{"formula": "Al2ScLaO6", "sg": "P4/mmm", "xc": "SevenNet-0 (machine-learned potential)", "softest optical mode frequency at q = 0 (negative if unstable) [1/cm]": -262.7}
{"formula": "SrMg2N2", "sg": "P-3m1", "xc": "CHGNet 0.3.0+D3(BJ) (machine-learned potential)", "softest optical mode frequency at q = 0 (negative if unstable) [1/cm]": 126.0}
{"formula": "LiHgAs", "sg": "F-43m", "xc": "DFT-PBEsol", "softest optical mode frequency at q = 0 (negative if unstable) [1/cm]": 117.3}
{"formula": "Al2TaW", "sg": "P4/mmm", "case": "at the lattice parameters of TiTaAl2", "xc": "DFT-PBE", "softest optical mode frequency at q = 0 (negative if unstable) [1/cm]": 73.86}
{"formula": "hcp Cd", "sg": "P63/mmc", "xc": "DFT-r2SCAN", "remark": "doubtful: it relaxed to a cell whose proportions differ from the given one's by over 8%", "softest optical mode frequency at q = 0 (negative if unstable) [1/cm]": 35.73}
{"formula": "cubic Laves phase Ru2La", "xc": "DFT-PBEsol", "softest optical mode frequency at q = 0 (negative if unstable) [1/cm]": -51.56}
{"formula": "α-NaFeO2-type BiKS2", "xc": "DFT-PBEsol", "softest optical mode frequency at q = 0 (negative if unstable) [1/cm]": 73.19, "orientation-averaged phonon thermal conductivity at 300 K [W/m-K]": 2.095, "κ_lat ⊥ c at 300 K [W/m-K]": 2.450, "isotropic average of the lattice thermal conductivity tensor at 300 K in the absence of isotopic disorder [W/m-K]": 2.099}
{"formula": "LiSrGaP2", "sg": "I-4m2", "case": "-1% uniaxial strain along [110]", "xc": "SevenNet-l3i5 (machine-learned potential)", "softest optical mode frequency at q = 0 (negative if unstable) [1/cm]": 45.16}
{"formula": "rutile GeO2", "sg": "P42/mnm", "case": "-3.6% biaxial strain in the (001) plane, other dimensions held", "xc": "CHGNet 0.3.0 (machine-learned potential)", "softest optical mode frequency at q = 0 (negative if unstable) [1/cm]": 73.51}
{"formula": "InSc2N3", "sg": "I4/mmm", "xc": "DFT-PBEsol", "softest optical mode frequency at q = 0 (negative if unstable) [1/cm]": 133.5, "orientation-averaged phonon thermal conductivity at 300 K [W/m-K]": 15.87, "κ_lat ⊥ c at 300 K [W/m-K]": 18.51, "c-axis component of the lattice thermal conductivity tensor at 300 K [W/m-K]": 10.61, "isotropic average of the lattice thermal conductivity tensor at 300 K in the absence of isotopic disorder [W/m-K]": 15.89}
{"formula": "Mo2Ti", "sg": "P-3m1", "xc": "DFT-r2SCAN", "softest optical mode frequency at q = 0 (negative if unstable) [1/cm]": 184.0, "ρph(300 K) in the ab plane [μΩ cm]": 16.66, "phonon-limited resistivity along the c axis at 300 K [μΩ cm]": 15.88, "λep": 0.525, "electron mean free path (EMFP) at 300 K [nm]": 4.797}
{"formula": "β-Sn", "sg": "I41/amd", "case": "+4.5% (001) biaxial strain", "xc": "DFT-PBE", "softest optical mode frequency at q = 0 (negative if unstable) [1/cm]": 34.47}